Computed values

Ta$_{3}$VPt$_{12}$ (space group Fmm2, no. 42) | PET-OMAD-S (machine-learned potential) | unit cell volume 967.4 Å³ | number of atoms in the cell 64 | volume per atom 15.12 Å³
Ba2Zn2PAsO (space group Cm) | r²SCAN | unit cell volume 310.1 Å³ | number of atoms in the cell 14 | volume per atom 22.15 Å³
TaNbP$_{2}$ (space group Imm2, no. 44) | MACE-MPA-0 (machine-learned potential) | unit cell volume 123.9 Å³ | number of atoms in the cell 8
Mn$_{2}$PCl (space group P3m1, no. 156) | PET-OMat-S (machine-learned potential) (remark: not the ground state; doubtful: it relaxed to a cell whose proportions differ from the given one's by over 8%) | unit cell volume (4 atoms) 83.54 Å³